formula & symmetry & system & theory & extinction ratio of the wire-grid polarizer at 193 nm [dB] & optical transmittance of the wire grid at a wavelength of 193 nm [%] \\
\hline
rhombohedral Ba$_{2}$BiNbO$_{6}$ & R$\bar{3}$, rhombohedral & gap: G0W0, wavelength: 193, period: 100, width: 30, height: 150 & Meep, on r2SCAN with the gap of G0W0 from r2SCAN & 32.0 & 25 \\